First-principles data

Calculations on AgZnPO$_{4}$ (P2$_{1}$/c, #14) with r2SCAN yield a volume of the conventional unit cell (28 atoms) of 392.8 Å³.

Calculations on Ba3Ir2Ga (P4/mmm) with r2SCAN yield a conventional cell volume of 206.2 Å³, a number of atoms in the cell of 6 and a volume per atom of 34.36 Å³.

With WC, we obtain for Y$_{3}$InAs$_{2}$Br$_{6}$ (Fmmm, #69) a unit cell volume of 1447 Å³ and a number of formula units Z of 4.

With B3LYP, we obtain for Rh$_{15}$Ir(BO$_{3}$)$_{16}$ (R$\bar{3}$, #148) a unit cell volume (hexagonal axes) of 2215 Å³ and a number of atoms in the cell of 240.

With r2SCAN+rVV10, we obtain for La2NBr2 (R-3m) a unit cell volume (hexagonal axes, Z = 3) of 393.2 Å³.

Calculations on KCdP (P63/mmc) with r2SCAN yield a volume of the unit cell of 166.5 Å³ and a number of atoms in the cell of 6.

Calculations on Li$_{6}$OTe$_{2}$ (P$\bar{3}$m1, #164) with r2SCAN yield a conventional cell volume of 147.7 Å³ and a number of formula units Z of 1.

Calculations on BaNb$_{2}$O$_{6}$ (Pbam, #55) with N12 yield a unit cell volume (Z = 2) of 245.3 Å³.

Calculations on NaBeAlP$_{2}$ (P2/m, #10) with HSE06 yield a cell volume V (Z = 2) of 177.8 Å³.

With PW91, we obtain for AlBiSc$_{2}$O$_{6}$ (R32, #155) a cell volume V (hexagonal axes, Z = 3) of 375.8 Å³.

With r2SCAN, we obtain for cubic KTaO$_{3}$ a conventional cell volume (Z = 1) of 63.55 Å³.

Calculations on Mg$_{4}$AuCu$_{2}$Al (C2/m, #12) with HSE06 yield a unit cell volume of 273.5 Å³ and a number of atoms in the cell of 16.